crystal & space group & functional & result \\
\hline
Sc5Te2 & Cmcm & r²SCAN & Sc-3d N(E$_F$) per eV per Sc atom 0.96; Te-5s N(E$_F$) per eV per Te atom 0.006; Te-5p N(E$_F$) per eV per Te atom 0.041 \\
NbO$_2$(100)/GeS(100) interface & - & r²SCAN+rVV10 & work of separation 0.35 J/m2; closest atomic contact across the interface 2.50 Å; dipole potential step across the interface -0.08 eV \\
Zr$_2$N$_2$Te & Immm & r²SCAN & atomic volume 19.7 Å³/atom \\
KCdBe$_2$F$_8$ & C2/m & r²SCAN & E above hull 50 meV atom⁻¹; cohesive energy (E$_{coh}$) 4.24 eV atom⁻¹; crystal density 3.59 g/cm3 \\